Calculated properties

Ca2Au3Zn4In [P-4m2] | DFT-r2SCAN | theoretical band gap with SOC 0.00 eV
Ba2Au2BiAs [P-6m2] | DFT-HSE06 | theoretical band gap with SOC 0.00 eV
ordered CuGaW1.5Mo0.5O8 [P1] | DFT-HSE06 | theoretical band gap with SOC 4.21 eV | ρ 3.51 g/cc | E_hull (compound itself excluded from the hull) 19 meV per atom
CrTaSe4 [P2/m] | r²SCAN+rVV10 | theoretical band gap with SOC 0.00 eV
Ba3MgSn [P21/c] | DFT-r2SCAN | theoretical band gap with SOC 0.00 eV
MoSe0.229S1.771 [R3m], randomly substituted solid solution | DFT-HSE06 | theoretical band gap with SOC 1.43 eV | smallest vertical energy gap at the Brillouin-zone points calculated 2.11 eV | theoretical bandgap bowing coefficient b -0.08 eV
AuGe2Se2 [C2/m] | DFT-HSE06 | theoretical band gap with SOC 0.00 eV
Ba4AgSb3O12 [Im-3m] | DFT-HSE06 | theoretical band gap with SOC 1.23 eV
Mg2ZnSb2 [Ibam] | DFT-HSE06 | theoretical band gap with SOC 0.00 eV
ordered Sn0.875Ge0.125O2 [Immm] | DFT-HSE06 | theoretical band gap with SOC 2.84 eV
Pd5AgBi [P4/mmm] | DFT-r2SCAN | theoretical band gap with SOC 0.00 eV
Co3Ni2Ir2 [C2/m] | DFT-r2SCAN | theoretical band gap with SOC 0.00 eV
BAs0.969N0.031 [F-43m], random alloy | DFT-HSE06 | theoretical band gap with SOC 1.82 eV | theoretical bandgap bowing coefficient b 3.25 eV
Ta2IrS6 [C2/m] | r²SCAN+rVV10 | theoretical band gap with SOC 0.00 eV
AgAlSe0.75S1.25 [I-42d], randomly substituted solid solution | DFT-HSE06 | theoretical band gap with SOC 2.70 eV | theoretical bandgap bowing coefficient b 0.52 eV
NiAuAl [I4mm] | DFT-r2SCAN | theoretical band gap with SOC 0.00 eV
ordered SnSe0.5S0.5 [R-3m] | DFT-HSE06 | theoretical band gap with SOC 0.18 eV
ordered Sc3AsTe0.5S1.5 [C2/m] | DFT-r2SCAN | theoretical band gap with SOC 0.00 eV
SrMgSn [P-62m] | DFT-HSE06 | theoretical band gap with SOC 0.00 eV
Ba8As3PBr4 [R-3m] | DFT-HSE06 | theoretical band gap with SOC 1.74 eV
ScMg8Pt6 [R-3] | DFT-r2SCAN | theoretical band gap with SOC 0.00 eV
HfAuZn2 [Cmcm] | DFT-r2SCAN | theoretical band gap with SOC 0.00 eV
Ba12Ag2Au5 [C2/m] | DFT-r2SCAN | theoretical band gap with SOC 0.00 eV
Sc4CoIr2Zn [R-3m] | DFT-r2SCAN | theoretical band gap with SOC 0.00 eV